DFT results

The point defect Fe_Te in gamma-tellurium dioxide (P2_12_12_1) was studied in DD-RSH-CAM, where its E(1+/0) - E_VBM equals 0.07 eV, its E_CBM - E(1+/0) equals 5.10 eV, its E(0/1−) - E_VBM equals 0.26 eV, its E_CBM - E(0/1−) equals 4.91 eV, its E(1−/2−) - E_VBM equals 3.74 eV and its E_CBM - E(1−/2−) equals 1.44 eV. The point defect Mo_i in anatase titanium dioxide was studied in r2SCAN with HSE06 band edges (remark: further charges may be stable), where its E(3+/2+) - E_VBM equals 3.00 eV and its E_CBM - E(3+/2+) equals 0.64 eV. Within r2SCAN with HSE06 band edges, the point defect F_O in Ca1 O5 Te2 (P2_1/c) (Wyckoff 4e, x = 0.48, y = 0.61, z = 0.09) (remark: further charges may be stable) is found to have an E(1+/1−) - E_VBM of 3.05 eV and an E_CBM - E(1+/1−) of 1.67 eV. N on Se's site in ullmannite-type IrSbSe (P213) was studied in r2SCAN with HSE06 band edges, where its E(3+/1+) - E_VBM equals 0.12 eV, its E_CBM - E(3+/1+) equals 1.78 eV, its E(1+/0) - E_VBM equals 0.41 eV, its E_CBM - E(1+/0) equals 1.49 eV, its E(0/1−) - E_VBM equals 0.69 eV and its E_CBM - E(0/1−) equals 1.21 eV. Au on Y's site in Y3Au3Sb4 (I-43d) was studied in r2SCAN with HSE06 band edges (remark: further charges may be stable), where its E(0/1−) - E_VBM equals 0.13 eV, its E_CBM - E(0/1−) equals 0.84 eV, its E(1−/2−) - E_VBM equals 0.15 eV and its E_CBM - E(1−/2−) equals 0.82 eV. The point defect F_O in Ca2 O8 Se3 (P-1) (lattice site 2i, frac. coords [0.25, 0.07, 0.96]) was studied in r2SCAN with HSE06 band edges, where its E(1+/0) - E_VBM equals 2.57 eV, its E_CBM - E(1+/0) equals 2.35 eV, its E(0/1−) - E_VBM equals 2.83 eV and its E_CBM - E(0/1−) equals 2.09 eV. The point defect Mg_Tb in Ho3 S6 Tb1 (P2_1/m) was studied in r2SCAN with HSE06 band edges (remark: further charges may be stable; 4f levels left out), where its E(1+/1−) - E_VBM equals 0.38 eV and its E_CBM - E(1+/1−) equals 1.52 eV. The Al_Zn–Al_Zn pair in zinc-blende ZnS was studied in r2SCAN meta-GGA, where its E(2+/0) - E_VBM equals 2.52 eV. The point defect Zn_i in monoclinic gallium oxide was studied in r2SCAN with HSE06 band edges (remark: further charges may be stable), where its E(2+/1+) - E_VBM equals 4.06 eV, its E_CBM - E(2+/1+) equals 0.12 eV and its E_CBM - E(1+/0) equals 0.03 eV. Within r2SCAN with HSE06 band edges, Hg vacancy in Cu2HgSnS4 (I-42m) (remark: further charges may be stable) is found to have an E(0/1−) - E_VBM of 0.03 eV, an E_CBM - E(0/1−) of 0.66 eV, an E(1−/2−) - E_VBM of 0.14 eV and an E_CBM - E(1−/2−) of 0.55 eV. O vacancy in BaGeO3 (P212121) (site 4a at 0.24 0.1 0.59) was studied in DD-RSH-CAM (remark: further charges may be stable), where its E(2+/0) - E_VBM equals 4.19 eV and its E_CBM - E(2+/0) equals 3.44 eV. Within r2SCAN+rVV10 with HSE06 band edges, the point defect F_S in Cu1 S5 Sb2 Sc1 (Cmc2_1) (position 4a, x/a = 0, y/b = 0.15, z/c = 0.43) is found to have an E(1+/1−) - E_VBM of 1.14 eV and an E_CBM - E(1+/1−) of 0.43 eV. Within r2SCAN meta-GGA, the Ga_Al–C_N pair in AlN (aluminum nitride) is found to have an E(1+/0) - E_VBM of 0.25 eV and an E(0/1−) - E_VBM of 1.20 eV. The point defect V_Ca in Ca2SnO4 (calcium orthostannate) (Imma) (Wyckoff 4e, x = 0, y = 0.25, z = 0.61) was studied in HSE06 hybrid DFT, where its E(2+/1+) - E_VBM equals 0.98 eV, its E_CBM - E(2+/1+) equals 2.75 eV, its E(1−/2−) - E_VBM equals 1.60 eV and its E_CBM - E(1−/2−) equals 2.14 eV. The Y_Zr–La_Zr pair in zircon-type ZrSiO4 was studied in HSE06 hybrid DFT (remark: a lower state of La_Zr–Y_Zr(+1) may be missing), where its E(1+/0) - E_VBM equals 0.19 eV and its E_CBM - E(1+/0) equals 6.26 eV. Within r2SCAN+rVV10 with HSE06 band edges, Cl vacancy in alpha-BeCl2 (Ibam) is found to have an E(1+/0) - E_VBM of 4.06 eV, an E_CBM - E(1+/0) of 3.79 eV, an E(0/1−) - E_VBM of 5.86 eV and an E_CBM - E(0/1−) of 1.99 eV. Mn on Si's site in amorphous Hf2Si2O5N2 (mean over sites) was studied in HSE06 hybrid DFT (remark: this method failed its lab check in oxides; a learned potential made the glass), where its E(1+/0) - E_VBM equals 0.63 eV, its E_CBM - E(1+/0) equals 3.75 eV, its E(0/1−) - E_VBM equals 1.14 eV, its E_CBM - E(0/1−) equals 3.24 eV, its E(1−/2−) - E_VBM equals 2.22 eV and its E_CBM - E(1−/2−) equals 2.16 eV. Within DD-RSH-CAM, Sn on Bi's site in Ca2BiO2(AsO4) (Cmc21) is found to have an E(1+/0) - E_VBM of 2.91 eV, an E_CBM - E(1+/0) of 2.90 eV, an E(0/1−) - E_VBM of 3.29 eV and an E_CBM - E(0/1−) of 2.52 eV. Within HSE06 hybrid DFT, the Ge_Y–Al_Y pair in cubic yttrium oxide (Ia-3) (remark: some electrons of Al_Y–Ge_Y(-3) may be the host's own; some electrons of Al_Y–Ge_Y(-5) may be the host's own; Al_Y–Ge_Y(-5) may not be converged) is found to have an E(3−/5−) - E_VBM of 5.50 eV and an E_CBM - E(3−/5−) of 0.16 eV. Within r2SCAN meta-GGA, the V_Hf–F_O pair in monoclinic hafnium oxide (P2_1/c) (remark: the host may rearrange around F_O–v_Hf(0); the host may rearrange around F_O–v_Hf(-1)) is found to have an E(0/1−) - E_VBM of 0.98 eV. The point defect In_i in InF3 (indium fluoride) (R-3c) was studied in DD-RSH-CAM (remark: further charges may be stable), where its E(3+/2+) - E_VBM equals 6.93 eV, its E_CBM - E(3+/2+) equals 3.47 eV, its E(2+/1+) - E_VBM equals 7.08 eV and its E_CBM - E(2+/1+) equals 3.33 eV. Interstitial H in AgBiF4 (P4/mmm) was studied in r2SCAN with HSE06 band edges, where its E(1+/1−) - E_VBM equals 2.95 eV. Within HSE06 hybrid DFT, interstitial H in Pd(IO3)2 (Pbca) is found to have an E(1+/1−) - E_VBM of 2.00 eV and an E_CBM - E(1+/1−) of 0.86 eV. Within r2SCAN with HSE06 band edges, interstitial H in Hf3SnO8 (P2) (remark: further charges may be stable) is found to have an E(1+/1−) - E_VBM of 4.63 eV and an E_CBM - E(1+/1−) of 0.88 eV. Within DD-RSH-CAM, the point defect V_O in monoclinic calcium gallate (Wyckoff 4e, x = 0.03, y = 0.53, z = 0.82) (remark: further charges may be stable) is found to have an E(2+/0) - E_VBM of 4.13 eV and an E_CBM - E(2+/0) of 2.67 eV. The point defect V_Ti in As1 Bi1 Ir2 Ti2 (Pm) (Wyckoff 1b, (x, y, z) = (0.61, 0.5, 0.88)) was studied in HSE06 hybrid DFT, where its E(2+/1+) - E_VBM equals 0.25 eV, its E_CBM - E(2+/1+) equals 0.99 eV, its E(1+/0) - E_VBM equals 0.30 eV, its E_CBM - E(1+/0) equals 0.95 eV, its E(0/1−) - E_VBM equals 0.31 eV and its E_CBM - E(0/1−) equals 0.94 eV. Within HSE06 hybrid DFT, interstitial H in AgCuAl2Se4 (I-42m) is found to have an E(1+/1−) - E_VBM of 0.86 eV and an E_CBM - E(1+/1−) of 0.89 eV. Within r2SCAN with HSE06 band edges, W on Sr's site in Ba2SrWO6 (R-3) (remark: further charges may be stable) is found to have an E(5+/4+) - E_VBM of 0.95 eV and an E_CBM - E(5+/4+) of 3.48 eV. Within r2SCAN+rVV10 with HSE06 band edges, the point defect Ni_Sn in As4 Be1 Cd1 Sn2 (I-4) (Wyckoff 2d, x = 0, y = 0.5, z = 0.75) is found to have an E(0/1−) - E_VBM of 0.42 eV, an E_CBM - E(0/1−) of 0.42 eV, an E(1−/2−) - E_VBM of 0.72 eV and an E_CBM - E(1−/2−) of 0.11 eV. Within r2SCAN meta-GGA, N on O's site next to Ti on Zr's site in monoclinic ZrO2 (P21/c) (remark: N_O–Ti_Zr(+5) may not be converged) is found to have an E(5+/4+) - E_VBM of 0.30 eV. The point defect Li_Hg in Cd1 Hg1 Mg2 S4 (I-42m) was studied in r2SCAN with HSE06 band edges, where its E(0/1−) - E_VBM equals 0.59 eV and its E_CBM - E(0/1−) equals 1.99 eV. Within HSE06 hybrid DFT, Al on Si's site in Zn2SnSiAs4 (I-4) is found to have an E(0/1−) - E_VBM of 0.02 eV and an E_CBM - E(0/1−) of 1.34 eV.